| compound | space group | system | method | remark | result |
|---|---|---|---|---|---|
| cubic MgO | Fm-3m, no. 225 | (110) biaxial strain, ε = -1% | PBEsol | - | lowest optical phonon at the zone centre (negative if imaginary) 398.1 cm⁻¹ |
| Tl4Fe3Cl12 | I4/mmm | - | r2SCAN+U+rVV10 fit to orders | - | magnon bandwidth by the fit to orders 71 meV; Curie-Weiss temperature by the fit to orders -669 K; magnon speed by the fit to orders 33.2 km/s |
| cubic CoAcO3 | Pm-3m, no. 221 | double counting: following, kelvin: 600 | PBEsol+DMFT at 600 K | - | magnetic ions' share of the states at the poorer edge of the gap by DMFT, taken as 0 if there is no gap or a wide band sets it 0.0 % |
| monoclinic NaRbSiO3 | P21, no. 4 | - | r²SCAN | without LO-TO splitting | highest zone-center phonon 1038 cm⁻¹ |